DFT (r2SCAN) gives Fe2AlB2 MAB phase a heat capacity at constant pressure at 300 K of 91.5 J/(mol K), a specific heat at 300 K of 0.571 J/(g K) and an electrons part of heat capacity of 0.5 J/(mol K). r2SCAN+U predicts that trigonal ZnNiMnF6 [P-31c] has a vibrational entropy (50 K) of 12.6 J/(mol K), a vibrational entropy (100 K) of 53.1 J/(mol K), a vibrational entropy (200 K) of 142.2 J/(mol K), a vibrational entropy (298 K) of 214.2 J/(mol K), a vibrational entropy (600 K) of 359.1 J/(mol K) and a vibrational entropy (1000 K) of 470.7 J/(mol K). DFT (r2SCAN) gives cubic La2ZnSi [Fm-3m] an energy above hull of 112 meV/atom, a cohesive energy of 3.99 eV/atom, a states at Fermi level of 0.56 per eV per atom, an unenhanced Sommerfeld coefficient of 5.28 mJ/(mol K²) and a density of 5.97 g/cm³. r2SCAN+rVV10 gives amorphous Hf88Ti12 oxide (remark: a learned potential made the glass) a vibrational entropy at 300 K of 2.39 k_B per atom and a zero-point energy of 68.6 meV/atom. PBEsol+DMFT gives tetragonal Rh6CuNiAl4 [I4/mmm] ((001) biaxial strain, ε = -1.2%) an electronic heat capacity coefficient γ of 30.49 mJ/(mol K²). DFT (r2SCAN) predicts that monoclinic Sc2Mg [C2/m] has an energy above hull of 27 meV/atom, a cohesive energy of 3.26 eV/atom, a states at Fermi level of 0.80 per eV per atom, an unenhanced Sommerfeld coefficient of 5.64 mJ/(mol K²) and a density of 2.60 g/cm³. DFT (r2SCAN) gives hexagonal Sc8CoIn3 [P63mc] an energy above hull of 0.0 meV/atom, a cohesive energy of 4.10 eV/atom, a states at Fermi level of 0.21 per eV per atom, an unenhanced Sommerfeld coefficient of 6.0 mJ/(mol K²) and a density of 4.79 g/cm³. DFT (r2SCAN) gives tetragonal Ti3Ge [I4/mmm] an energy above hull of 82 meV/atom, a cohesive energy of 4.90 eV/atom, a states at Fermi level of 0.68 per eV per atom, an unenhanced Sommerfeld coefficient of 6.40 mJ/(mol K²) and a density of 5.55 g/cm³. r2SCAN, quasi-harmonic to first order, at constant pressure, with the electrons' part, if any gives monoclinic ordered AlTa0.25Nb0.75O4 [P2] a heat capacity at constant pressure at 300 K by r2SCAN of 106.2 J/(mol K). DFT (r2SCAN) predicts that La7Fe4C9 [C2/m] has an energy above hull of 0.0 meV/atom, a cohesive energy of 5.99 eV/atom, a states at Fermi level of 0.22 per eV per atom, an unenhanced Sommerfeld coefficient of 10.6 mJ/(mol K²) and a density of 6.34 g/cm³. PBEsol+DMFT predicts that Rh5Ag3 [Pmm2] has an electronic heat capacity coefficient γ of 36.776 mJ/(mol K²). DFT (r2SCAN) predicts that orthorhombic Hf3Zn2Ga2 [Immm] has an energy above hull of 36 meV/atom, a cohesive energy of 4.39 eV/atom, a states at Fermi level of 0.50 per eV per atom, an unenhanced Sommerfeld coefficient of 8.19 mJ/(mol K²), a density of 10.93 g/cm³ and a formation energy with spin-orbit coupling of -0.432 eV/atom.